Simulation summary

Crystal & Space group & System & Theory & Wavenumber of the lowest-lying optical phonon at the Brillouin zone centre (negative if imaginary) [cm-1] \\
\hline
MgZn6In & P-6m2 & - & PET-OMAD-S (machine-learned potential) & 26.82 \\
TlCuGeS$_4$ & I$\bar{4}$ & - & PET-OMat-S (machine-learned potential) & 64.06 \\
SnPb$_2$SrO & P4/mmm & - & MACE-MPA-0 (machine-learned potential) & -129.2 \\
N$_2$S$_3$O$_2$ & C2/c & P = 2 GPa & HSE06+D3(BJ) & 44.91 \\